Simulation summary

crystal; symmetry; case; experiment; theory; remark; result
cubic PtSbSe; P213; -; -; r²SCAN; -; phonon energy below which half of the resistivity at 77 K lies 11 meV
amorphous Zn52In48 oxide; -; -; -; r2SCAN+rVV10; a learned potential made the glass; "density 6.423 g/cm³; Young's modulus 107.661 GPa; mean coordination of the cations 4.887; mean bond length 2.085 Å; formation energy -1.665 eV/atom"
CsLiScBr5; C2/c; -; -; r2SCAN+rVV10; -; "energy above hull 67 meV/atom; cohesive energy 3.66 eV/atom; density 3.68 g/cm³"
orthorhombic ScI3; Cmcm; -; -; SCAN+rVV10; doubtful: it includes the strain energy of another functional's geometry; energy relative to the P63/m structure -16.09 meV/atom
tetragonal WMoCr2; P4/mmm; -; -; r²SCAN; -; "sizes of spin moments (with spin-orbit coupling, W) 0.20 μB; sizes of spin moments (with spin-orbit coupling, Mo) 0.27 μB; sizes of spin moments (with spin-orbit coupling, Cr) 0.43 μB; net spin moment (with spin-orbit coupling) 0.28 μB per formula unit"
triclinic Cu2ZnSnSeS3; P1; vacant Se site, under the most favorable growth conditions for the defect; -; r2SCAN with HSE06 band edges; further charges may be stable; formation energy with Fermi level in mid gap 1.11 eV
Cu3Au-type Pt3In; -; -; -; r²SCAN; -; phonon energy below which half of the resistivity at 77 K lies 9.9 meV
orthorhombic BaTiO3; -; -; refractive index 2.395 (orthorhombic, at 589 nm, least principal value); r2SCAN shifted to the HSE06 gap; -; "refractive index at 589 nm (along a) 2.31; refractive index at 589 nm (along b) 2.31; refractive index at 589 nm (along c) 2.23"